* tantalum vanadium fluoride (TaVF) (Cm): PET-MAD-S 1.6 (machine-learned potential) (remark: doubtful: it relaxed to a cell whose proportions differ from the given one's by over 8%) cell volume 81.24 Å³, number of formula units Z 2
* LuNi5 (P6/mmm): MACE-MPA-0 (machine-learned potential) cell volume (6 atoms) 79.66 Å³
* sodium niobium oxide (Na2Nb4O11) (Cmm2): DFT-r2SCAN cell volume (34 atoms) 444.4 Å³, volume per atom 13.07 Å³
* terbium nickel germanide (TbNiGe2) (Cmcm): DFT-PBE cell volume (16 atoms) 289.1 Å³, volume per atom 18.07 Å³